First-principles data

crystal; symmetry; method; result
rhombohedral ScAsO3; R-3, No. 148; r2SCAN meta-GGA; "unit-cell volume (hexagonal axes, 30 atoms) 458.4 Å³; volume per atom 15.28 Å³"
orthorhombic TlBO3; Pnma, No. 62; r²SCANh; "volume of the conventional unit cell 216.4 Å³; number of formula units Z 4; volume per atom 10.82 Å³"
Li25PdTe13; Pmmm; r2SCAN meta-GGA; unit cell volume (39 atoms) 892.3 Å³
orthorhombic perovskite lanthanum chromium oxide; -; r2SCAN meta-GGA; unit cell volume (Z = 4) 235.0 Å³
orthorhombic TaW2; Fmmm, No. 69; r2SCAN meta-GGA; "unit cell volume (12 atoms) 196.3 Å³; volume per atom 16.36 Å³"
gallium(III) phosphide; -; PET-OMat-S (machine-learned potential); "volume of the unit cell 167.0 Å³; number of atoms in the cell 8"
ZrRhGe; Pnma; r²SCAN+rVV10; "unit-cell volume 198.8 Å³; number of formula units Z 4"
monoclinic VWO4; C2/m, No. 12; r2SCAN meta-GGA; "unit cell volume 253.9 Å³; number of atoms in the cell 24"
rhombohedral Ti2Ni4Al3; R-3m, No. 166; DFT (PBE); "unit cell volume (hexagonal axes) 371.0 Å³; number of atoms in the cell 27"
monoclinic K2CuMn2HS4; C2/m, No. 12; r2SCAN meta-GGA; unit cell volume (20 atoms) 414.4 Å³
cadmium telluride; -; DFT (PBEsol); "unit cell volume (Z = 4) 275.2 Å³; volume per atom 34.40 Å³"
monoclinic Ta3Nb3CN5; Cm, No. 8; DFT (PBEsol); unit-cell volume (Z = 2) 252.3 Å³
tetragonal ordered Hf0.8Zr0.2C; I4/m, No. 87; r²SCAN+rVV10; "unit cell volume 250.6 Å³; number of atoms in the cell 20"
orthorhombic LiCoPtS4; Imma, No. 74; r2SCAN meta-GGA; conventional cell volume (Z = 4) 480.2 Å³
tetragonal lithium pyrosilicate; P-42_1m, No. 113; r²SCAN+rVV10; "unit cell volume (30 atoms) 282.9 Å³; volume per atom 9.430 Å³"
orthorhombic SrAg3GaSe4; Fdd2, No. 43; r²SCAN+rVV10; "volume of the conventional unit cell (Z = 8) 1675 Å³; volume per atom 23.26 Å³"